Simulation summary

With PBE, we obtain for CsCl-type RbBr (Pm-3m) a unit cell volume (2 atoms) of 73.98 Å³. Calculations on Bi2Ge2S5 (P-3m1) with HSE06+D3 yield a volume of the conventional unit cell (Z = 1) of 199.3 Å³. Calculations on RhPd4Pt4 (Cm) with HISS yield a volume of the conventional unit cell (18 atoms) of 265.4 Å³. Calculations on MnZrGeC (P-6m2) with PBEsol yield a cell volume V of 105.7 Å³ and a number of atoms in the cell of 8. Calculations on TiYLaO5 (P2_1/c) with r²SCAN+rVV10 yield a cell volume of 384.6 Å³ and a number of formula units Z of 4. With r2SCAN, we obtain for Au2Al3Si5 (I-42m) a cell volume V (Z = 2) of 382.0 Å³. With r²SCANh, we obtain for WSn7Ag16Te8S16 (Fmm2) a volume of the conventional unit cell of 5194 Å³ and a number of atoms in the cell of 192. Calculations on AlFe2Nd (Pmma) with r2SCAN yield a unit cell volume (8 atoms) of 147.0 Å³. Calculations on BeCaO2 (I-42d) with PBEsol yield a volume of the conventional unit cell (16 atoms) of 161.0 Å³. Calculations on baddeleyite-type HfO2 with MACE-MPA-0 (machine-learned potential) yield a volume of the conventional unit cell of 141.0 Å³, a number of atoms in the cell of 12 and a volume per atom of 11.75 Å³. With r2SCAN, we obtain for TiCuAs (P-62m) a unit cell volume (Z = 3) of 130.4 Å³ and a volume per atom of 14.49 Å³. With r²SCAN+rVV10, we obtain for CoW2MgP4 (R-3m) a conventional cell volume (hexagonal axes) of 349.2 Å³ and a number of atoms in the cell of 24. Calculations on AlGaBSbP2 (C2) with MACE-MPA-0 (machine-learned potential) yield a volume of the unit cell (Z = 4) of 478.7 Å³. Calculations on Th4KSi5 (Cmcm) with PBE yield a unit cell volume of 1022 Å³ and a number of atoms in the cell of 40. Calculations on Sr2Pb2Bi2AsCl3 (Cm) with LDA yield a unit cell volume (Z = 2) of 592.9 Å³. With r²SCAN+rVV10, we obtain for VPbF7 (P-1) a unit cell volume (18 atoms) of 229.1 Å³.